Computed values

r2SCAN meta-GGA predicts that Sr<sub>4</sub>N<sub>2</sub>S (Cmcm, orthorhombic) has a C<sub>V</sub> at 50 K of 50.4 J/(mol K), a C<sub>V</sub> at 100 K of 105.0 J/(mol K), a C<sub>V</sub> at 200 K of 147.7 J/(mol K), a C<sub>V</sub> at 298 K of 161.0 J/(mol K), a C<sub>V</sub> at 600 K of 170.8 J/(mol K) and a C<sub>V</sub> at 1000 K of 173.6 J/(mol K). r2SCAN+rVV10 predicts that FrAs<sub>4</sub>O<sub>6</sub>Cl (P6/mmm, hexagonal) has a C<sub>V</sub> at 50 K of 79 J/(mol K), a C<sub>V</sub> at 100 K of 137 J/(mol K), a C<sub>V</sub> at 200 K of 200 J/(mol K), a C<sub>V</sub> at 298 K of 238 J/(mol K), a C<sub>V</sub> at 600 K of 280 J/(mol K) and a C<sub>V</sub> at 1000 K of 292 J/(mol K).